Calculated properties

With r2SCAN, we obtain for ν-DyBO3 in P-1 a cell volume of 221.4 Å³, a number of atoms in the cell of 20 and a volume per atom of 11.07 Å³.
Calculations on Ca$_2$SnPbO$_6$ (calcium tin lead oxide) in Fm-3m, No. 225 with r2SCAN yield a cell volume of 555.0 Å³, a number of formula units Z of 4 and a volume per atom of 13.88 Å³.
With PET-MAD-S 1.6 (machine-learned potential), we obtain for In8PAs3Sb4 in R3m a cell volume (hexagonal axes) of 1498 Å³ and a number of formula units Z of 3.
Calculations on YSc$_3$Fe$_8$ intermetallic in R3m, No. 160 with r2SCAN yield a cell volume (hexagonal axes) of 543.2 Å³, a number of formula units Z of 3 and a volume per atom of 15.09 Å³.
Calculations on RhNi$_3$Si$_2$ (rhodium nickel silicide) in Pmc2$_1$, No. 26 with PBEsol yield a cell volume (12 atoms) of 136.6 Å³.
Calculations on Mg$_3$CuS$_4$ (magnesium copper sulfide) in P-6m2, No. 187 with SevenNet-l3i5 (machine-learned potential) yield a cell volume of 162.1 Å³, a number of atoms in the cell of 8 and a volume per atom of 20.26 Å³.
Calculations on Os$_2$B$_3$ (osmium boride) in P6$_3$/mmc, No. 194 with r2SCAN yield a cell volume of 95.60 Å³ and a number of atoms in the cell of 10.
With r2SCAN, we obtain for glaserite-type Na$_2$BaMg(PO$_4$)$_2$ in P-3m1, No. 164 a cell volume of 170.7 Å³ and a number of formula units Z of 1.
With PBEsol, we obtain for In2GaAlSb4 in I-42m a cell volume of 505.8 Å³, a number of formula units Z of 2 and a volume per atom of 31.61 Å³.
Calculations on stannite-type Cu$_2$ZnSiTe$_4$ with PET-OMat-S+D3(BJ) (machine-learned potential) yield a cell volume of 416.3 Å³ and a number of formula units Z of 2.
With MACE-MPA-0 (machine-learned potential), we obtain for HfTaO4 in I41/a a cell volume of 270.5 Å³ and a number of formula units Z of 4.
With SevenNet-0 (machine-learned potential), we obtain for Sc$_2$O$_2$S in P-3m1, No. 164 a cell volume of 68.45 Å³ and a number of formula units Z of 1.
Calculations on FePtBr$_6$ (iron platinum bromide) in C2/c, No. 15 with r2SCAN+U+rVV10 yield a cell volume of 869.4 Å³ and a number of formula units Z of 4.
Calculations on LuEu$_2$Rh$_3$Si$_8$ (lutetium europium rhodium silicide) in Immm, No. 71 with PBE+U yield a cell volume of 476.0 Å³ and a number of formula units Z of 2.
Calculations on ZnSnO$_2$ (zinc tin oxide) in P4mm, No. 99 with LDA yield a cell volume (4 atoms) of 63.71 Å³ and a volume per atom of 15.93 Å³.
With PET-MAD-S 1.6 (machine-learned potential), we obtain for CaMg$_3$CuSe$_5$ (calcium magnesium copper selenide) in Imm2, No. 44 a cell volume (20 atoms) of 420.7 Å³.
Calculations on A15 Ta$_3$Sn with SG4 yield a cell volume (8 atoms) of 146.2 Å³.
Calculations on W$_2$IrRh$_5$ intermetallic in Amm2, No. 38 with PBEsol yield a cell volume (Z = 2) of 222.9 Å³.
With PBEsol, we obtain for rock-salt InN in Fm-3m, No. 225 a cell volume of 100.6 Å³, a number of formula units Z of 4 and a volume per atom of 12.57 Å³.
With PBE, we obtain for SnGeSi$_4$As$_8$ in Pm, No. 6 a cell volume of 361.5 Å³, a number of atoms in the cell of 14 and a volume per atom of 25.82 Å³.
With PBEsol, we obtain for wurtzite InSb a cell volume (Z = 2) of 138.5 Å³.
With PBEsol, we obtain for TlGeI$_3$ in R3m, No. 160 a cell volume (hexagonal axes) of 593.4 Å³, a number of atoms in the cell of 15 and a volume per atom of 39.56 Å³.
Calculations on PbDy2Te4 in P2/m with r2SCAN+rVV10 yield a cell volume (7 atoms) of 245.6 Å³.
With r2SCAN+rVV10, we obtain for HfCr2 in Fd-3m a cell volume of 348.2 Å³ and a number of formula units Z of 8.